Calculated properties

At the HSE06 level, TlFe2S3 (P21/m) shows an ε∞ of 6.95, a refr. index of 2.64, a birefringence magnitude of 0.534, a sub-bandgap reflectance of 0.203 and an electronic polarizability of 22.0 Å³ per formula unit. At the r2SCAN level, NaMgAs (sodium magnesium arsenide) (#129) shows an ε∞ of 6.67, an ionic dielectric constant ε_ion of 9.28, a refr. index of 2.58, a birefringence magnitude of 0.256, a sub-bandgap reflectance of 0.195 and an electronic polarizability of 10.7 Å³ per formula unit. According to HSE06, AgMn3(H2AsO4)(AsO4)2 (C2/c) has an ε∞ of 3.28, a refr. index of 1.81, a birefringence magnitude of 0.032, a sub-bandgap reflectance of 0.083 and an electronic polarizability of 25.7 Å³ per formula unit. According to HSE06, Y2TeS2 (#71) has an ε∞ of 5.85, a refr. index of 2.42, a birefringence magnitude of 0.280, a sub-bandgap reflectance of 0.172 and an electronic polarizability of 22.0 Å³ per formula unit.